Computed values

HSE06 gives C16H8F6O2 [P21/c] a calculated smallest direct gap of 3.59 eV and a calculated SOC-corrected band gap of 3.10 eV.